Calculated properties

crystal & symmetry & functional & atomisation energy per atom [eV/atom] & calculated density [g/cm³] \\
\hline
NpI3Br & Cmcm & r²SCAN+rVV10 & 3.32 & 5.40 \\